Formula  Space group  System  Functional  Remark  Result
Er₂CdGe₂  P4/mbm  -  DFT-r2SCAN  -  ε2 at 0.5 eV excluding the intraband (Drude) term 24; ε2 at 0.75 eV excluding the intraband (Drude) term 20; ε2 at 1 eV excluding the intraband (Drude) term 19; ε2 at 1.25 eV excluding the intraband (Drude) term 20; ε2 at 1.5 eV excluding the intraband (Drude) term 21; ε2 at 2 eV excluding the intraband (Drude) term 18
Pb₂UTeO₈  P2₁/c  -  DFT-r2SCAN  -  root-mean-square displacement of Pb along one axis at 0 K 0.036 Å; root-mean-square displacement of U along one axis at 0 K 0.026 Å; root-mean-square displacement of Te along one axis at 0 K 0.029 Å; root-mean-square displacement of O along one axis at 0 K 0.060 Å
Hf3InCN  P-3m1  -  DFT-r2SCAN  -  C 2p orbital occupancy per atom 3.3; occupied C 2p band centre relative to EF -3.50 eV; N 2p orbital occupancy per atom 4.1; occupied N 2p band centre relative to EF -5.77 eV
Ti₂PdN  R3m  -  DFT-r2SCAN  -  Ti 3d orbital occupancy per atom 2.7; occupied Ti 3d band centre relative to EF -2.56 eV; Pd 4d orbital occupancy per atom 9.2; occupied Pd 4d band centre relative to EF -3.39 eV; N 2p orbital occupancy per atom 4.1; occupied N 2p band centre relative to EF -5.64 eV
CdGaAsS  R3m  C on As's site, in the growth that favours it most  r2SCAN with HSE06 band edges  -  defect formation energy of the 0 charge state for EF at the valence band edge 2.95 eV; defect formation energy of the -1 charge state for EF at the valence band edge 2.99 eV
Sr₄As₂N  I4/mmm  -  r2SCAN+rVV10  -  E_form -1.14 eV atom⁻¹
ScZr₂Fe₉  R3̄m  -  r2SCAN + spin-orbit coupling  -  spin magnetization 1.24 T
amorphous Al71Si29 oxynitride with 17% N  -  -  r2SCAN+rVV10  a learned potential made the glass  volumetric mass density 2.996 g/cm³; Young's modulus 153.129 GPa; mean cationic coordination number ⟨CN⟩ 4.307; mean nearest-neighbour bond distance 1.779 Å; ΔEf -2.765 eV atom⁻¹
Cs₂TaI₄Cl₂  C2/m  -  r2SCAN+rVV10  -  energy above the convex hull 13 meV per atom; cohesive energy (E_coh) 3.46 eV atom⁻¹; ρ_calc 4.89 g/cm³; E_form (SOC) -1.413 eV atom⁻¹
LaRhZn  P6̄2m  -  DFT-r2SCAN  -  hyperbolic window width 0.00 eV; ⟨ε2^inter⟩ (800–2500 nm) 44
WSb₂S  C2/m  -  DFT-r2SCAN  -  ħω_p 3.50 eV; rms band velocity at the Fermi level 8.64 ×10⁵ m/s; figure of merit ρ0λ 37.0 ×10⁻¹⁶ Ω m²; minimum plasma frequency 0.79 eV; maximum plasma frequency 5.75 eV; ρλ product along the best axis 14.4 ×10⁻¹⁶ Ω m²
alpha-Al₂O₃  -  C substituting for Al neighboring Zn substituting for Al  DFT-r2SCAN  C_Al–Zn_Al(-3) has rearranged away from the named sites; the host may rearrange around C_Al–Zn_Al(-3)  metastable (-4/-3) transition level above the valence band 6.04 eV